Simulation summary

Calculations on MgPbZn2Se4 [I-42m] with MACE-MPA-0 (machine-learned potential) yield a cell volume V (Z = 2) of 453.1 Å³ and a volume per atom of 28.32 Å³.